ThAl2Pt (Cmcm) / r2SCAN meta-GGA / cell volume 323.3 Å³ / number of atoms in the cell 16
Mg3CdZn2Se6 (P1) / r2SCAN meta-GGA / cell volume (12 atoms) 305.4 Å³
orthorhombic Y3Ni3Zn (Cmcm) / r2SCAN meta-GGA / cell volume (28 atoms) 526.1 Å³ / volume per atom 18.79 Å³
RbP2N3F2 (P31m) / r2SCAN meta-GGA / cell volume 114.9 Å³ / number of formula units Z 1
rhombohedral C5Sn3 (R3m) / SevenNet-l3i5 (machine-learned potential) / cell volume (hexagonal axes) 331.7 Å³ / number of formula units Z 3
GaBr3 (P21/c) / DFT (PBE) / cell volume (Z = 4) 706.1 Å³ / volume per atom 44.13 Å³
Ag2PbS3 (Cmc21) / SevenNet-0 (machine-learned potential) / cell volume 622.0 Å³ / number of atoms in the cell 24
hexagonal Mn3B (P6_322) / r2SCAN meta-GGA / cell volume 99.20 Å³ / number of formula units Z 2